First-principles data

r²SCAN predicts that V5Ru6Ir (space group Immm) has a bulk modulus B<sub>0</sub> of 281 GPa. GGA-PBEsol predicts that Sc5IrNi4 (space group P4/mmm) has a bulk modulus B<sub>0</sub> of 130 GPa.